First-principles data

Crystal  Symmetry  Theory  Remark  Result
tricesium bismuthide (Cs<sub>3</sub>Bi)  #225  revPBE+D3(BJ)  -  volume of the conventional unit cell (Z = 4) 850.2 Å³
ordered In<sub>0.25</sub>Al<sub>0.75</sub>N  #156  PET-MAD-S 1.6 (machine-learned potential)  -  unit cell volume (8 atoms) 93.18 Å³
CuZnO<sub>2</sub>  #156  PBEsol  -  unit cell volume (Z = 1) 45.93 Å³
Nb<sub>4</sub>MoAl  #123  LDA  -  unit-cell volume 98.75 Å³; number of atoms in the cell 6
Ag7MnO12  F-43m  r2SCAN  -  volume of the unit cell (Z = 4) 1010 Å³
In<sub>8</sub>Ga<sub>4</sub>Sb<sub>9</sub>P<sub>3</sub>  #42  r2SCAN  -  volume of the conventional unit cell 2924 Å³; number of formula units Z 4; volume per atom 30.46 Å³
Lu3Ni3Bi4  I-43d  r2SCAN  -  unit cell volume 876.0 Å³; number of formula units Z 4; volume per atom 21.90 Å³
titanium nickelide (TiNi)  #166  LDA  doubtful: it relaxed to a cell whose proportions differ from the given one's by over 8%  volume of the conventional unit cell (hexagonal axes, 6 atoms) 76.73 Å³
Cu<sub>3</sub>AuSb<sub>8</sub>  #12  r2SCAN  -  unit cell volume (24 atoms) 574.6 Å³; volume per atom 23.94 Å³
ScMg<sub>3</sub>  #225  r2SCAN  -  cell volume V 359.0 Å³; number of formula units Z 4
half-Heusler TaRhSn  -  PBEsol  -  unit-cell volume 229.4 Å³; number of atoms in the cell 12
zinc blende cadmium monosulfide  #216  WC  -  volume of the unit cell (Z = 4) 199.4 Å³
SrPtNi  #74  PBEsol  -  cell volume (12 atoms) 213.3 Å³; volume per atom 17.78 Å³
Cu<sub>2</sub>AsS<sub>4</sub>  #121  r2SCAN+rVV10  -  volume of the unit cell 272.2 Å³; number of atoms in the cell 14
Cd<sub>3</sub>PtGa<sub>3</sub>Ge<sub>2</sub>  #189  MS-B86bl  -  unit cell volume 172.0 Å³; number of atoms in the cell 9
TlAs<sub>2</sub>O<sub>6</sub>  #162  r2SCAN  -  volume of the conventional unit cell (9 atoms) 110.7 Å³
YTiNi<sub>2</sub>  #123  r2SCAN  -  unit cell volume (Z = 1) 64.16 Å³; volume per atom 16.04 Å³
SnCd<sub>2</sub>Zn<sub>3</sub>Te<sub>6</sub>  #156  r2SCAN  -  unit-cell volume 398.5 Å³; number of atoms in the cell 12; volume per atom 33.21 Å³
Ti<sub>3</sub>GaC  #221  PET-MAD-S 1.6 (machine-learned potential)  -  conventional cell volume (5 atoms) 71.08 Å³
ditantalum silicide (Ta<sub>2</sub>Si)  #140  PBEsol  -  unit-cell volume 189.8 Å³; number of atoms in the cell 12; volume per atom 15.82 Å³
Hf<sub>4</sub>Zr<sub>2</sub>CP<sub>5</sub>  #8  PBE  -  unit-cell volume (Z = 2) 413.9 Å³
TaNb6Au  Amm2  PBEsol  -  cell volume 278.8 Å³; number of formula units Z 2
LiTaWN<sub>4</sub>  #31  r2SCAN  -  volume of the unit cell (14 atoms) 181.4 Å³
MgGeSbAs  #24  PET-OMat-S+D3(BJ) (machine-learned potential)  -  unit cell volume 441.9 Å³; number of formula units Z 4